Simulation summary

[DFT-r2SCAN] BaCuFeS3 [C2/m]: unit cell volume = 531.8 Å³, number of formula units Z = 4, volume per atom = 22.16 Å³